Crystal & Symmetry & Method & Result \\
\hline
Cu$_{5}$La$_{2}$Pd & P2$_{1}$/m, monoclinic & r2SCAN & magnetic moment 0.00 μB per formula unit \\
Sr3BN3 & P4/mmm & r2SCAN & total magnetic moment per formula unit 0.00 μB \\
La$_{3}$Ni$_{3}$Zn & Cmcm, orthorhombic & r2SCAN & net magnetic moment per formula unit 0.00 μB \\
Rh3PbGe2 & P21/c & PBEsol & net moment 0.00 μB/formula unit \\
MgPt$_{7}$ & Fm$\bar{3}$m, cubic & r2SCAN & magnetic moment per formula unit 0.00 μB \\
CaMg$_{30}$NbO$_{32}$ & P4/mmm, tetragonal & r2SCAN & magnetic moment per formula unit 0.00 μB \\
Ag$_{32}$CrSc$_{31}$ & Im$\bar{3}$m, cubic & r2SCAN & magnetic moment 3.64 μB/formula unit \\
Ga$_{3}$GeTi$_{12}$ & Pmmm, orthorhombic & r2SCAN & net moment 1.33 μB per formula unit \\